At the r2SCAN with spin–orbit coupling level, orthorhombic Pd14PtAg (space group Amm2) shows a magnetic polarization J (spin only) of 0.27 T.
At the r2SCAN level, HfTi3N (space group Pmn21) shows an E_form of -0.84 eV per atom.
At the r2SCAN+rVV10 level, melt-quenched amorphous Si26Ag16S58 (remark: a learned potential made the glass) shows a harmonic vibrational heat capacity per unit mass at 500 K of 0.542 J/g·K and a harmonic vibrational heat capacity per unit mass at 600 K of 0.552 J/g·K.
At the r2SCAN+rVV10 with HSE06 band edges level, the Tl self-interstitial in rhombohedral TlLuTe2 (space group R-3m) (in the growth regime where the defect forms most readily) shows a formation energy in the +1 charge state with the Fermi level at the valence band maximum of 1.61 eV and a formation energy in the 0 charge state with the Fermi level at the valence band maximum of 2.38 eV.
At the HSE06 level, orthorhombic magnesium ferrite (space group Imma) shows a calculated Eg of 2.72 eV.
At the r2SCAN level, KLa2NbO6 (space group C2/m) shows a min. optical phonon freq. at Γ (imag. as negative) of 93.64 cm^-1.
At the HSE06 level, an orthorhombic Ba2NbWN5(010) slab (space group Cmc21) (terminated by a half layer of N, with N and W beneath, from the bulk band edges) shows a surface ionisation energy of 5.86 eV.
According to r2SCAN+rVV10 with HSE06 band edges, interstitial H in ZnInAsTe (space group R3m) (in the growth that favours it most) (remark: further charges may be stable) has a defect formation enthalpy with the Fermi energy at midgap of 1.75 eV.